DFT results

hardystonite (Ca$_2$ZnSi$_2$O$_7$), holes by r2SCAN with spin–orbit coupling -> thermoelectric power (TEP) at 600 K with doping of 1e+18 per cubic centimetre 746 μV/K, thermoelectric power (TEP) at 600 K with doping of 1e+19 per cubic centimetre 548 μV/K, thermoelectric power (TEP) at 600 K with doping of 1e+20 per cubic centimetre 351 μV/K, thermoelectric power (TEP) at 600 K with doping of 1e+21 per cubic centimetre 161 μV/K
tetragonal Y$_5$Rh$_4$Ga [P4/mmm] by r2SCAN meta-GGA -> color coordinate L* 73, color coordinate a* 7, colour coordinate b* 6, chroma in the CIE L*a*b* colour space 9
tetragonal Ti$_2$Pt$_2$Cu [P4/mbm] by r2SCAN meta-GGA -> density of electronic states at ε$_F$ 0.62 per eV per atom
NiCo3Se8 [C2/m] by r2SCAN+rVV10 (remark: metallic, and in good metals electrons carry most of the heat) -> B/G ratio 3.00, longitudinal acoustic velocity 3.67 km/s, transverse wave speed c$_T$ 1.76 km/s, average elastic wave velocity v$_m$ 1.98 km/s, Θ$_D$ 226 K, κ$_{ph}$,min 0.59 W/(m·K)
hexagonal Co$_3$Pd [P6$_3$/mmc] by r2SCAN meta-GGA -> atomic volume 11.9 A^3/atom
hexagonal CaPdTe [P6$_3$mc] by r2SCAN meta-GGA -> absolute value of the nuclear quadrupole coupling constant of palladium 194 MHz, highest Pd NQR frequency 58.3 MHz, principal EFG component V$_{zz}$ at the Te site -16.9 ×10²¹ V/m², η of the EFG at Te 0.00
LaPd8P2 [C2/m] by r2SCAN meta-GGA -> bare Drude plasma energy 3.32 eV, lowest bare plasma energy over all polarisations 2.93 eV, lowest volume plasmon energy E$_p$ 21.56 eV, negative of the ratio of the real to the imaginary part of the permittivity at 633 nm 0.27, solar absorptance of an opaque sample 40 %, fraction of daylight transmitted by a 10-nm-thick film 26 %
orthorhombic La$_2$CuAu$_3$ [Pmm2] by r2SCAN meta-GGA -> mean Bader effective charge Q$_B$ of La 1.63 e, mean Bader effective charge Q$_B$ of Cu -0.31 e, mean Bader effective charge Q$_B$ of Au -0.99 e
rhombohedral LaRuIr$_2$Al$_4$ [R$\bar{3}$m] by r2SCAN meta-GGA -> reflectance dip wavelength 560 nm, reflectivity at the bottom of the spectral dip 42 %
monoclinic Al$_3$BAsP$_3$ [Cm] by PET-MAD-S 1.6 (machine-learned potential) -> incompressibility 90 GPa
monoclinic C$_6$H$_{12}$Cl$_2$MnN$_4$O$_2$ [P2$_1$/c] by r2SCAN+rVV10 -> modulus of elasticity in shear 5.5 GPa, modulus of elasticity in tension 14.8 GPa, Poisson's ratio 0.35, crystal density 1.74 g/cm3, bulk modulus −V(∂P/∂V) 15.5 GPa, elastic anisotropy index Aᵁ 1.6
hexagonal Hf$_4$C$_3$S [P6$_3$/mmc] by r2SCAN meta-GGA -> color coordinate L* 71, color coordinate a* 10, colour coordinate b* 14, chroma in the CIE L*a*b* colour space 17